Computed values

Q: What does PET-OMAD-S (machine-learned potential) give for orthorhombic SrHg2 (Cmmm) (remark: doubtful: the cell's symmetry or starting geometry may have kept it from a lower structure)?
A: The cell volume V (Z = 2) is 163.6 Å³.

Q: What does r2SCAN meta-GGA give for orthorhombic Ag2GeS3 (Cmc21)?
A: The cell volume V (Z = 4) is 537.1 Å³ and the volume per atom is 22.38 Å³.

Q: What does r2SCAN meta-GGA give for rhombohedral KZn4As3 (R-3m)?
A: The cell volume V (hexagonal axes) is 523.2 Å³ and the number of atoms in the cell is 24.

Task: estimate the r2SCAN meta-GGA result for tetragonal IrCo2Ni2 (P4/n).
Answer: cell volume V (20 atoms) 231.1 Å³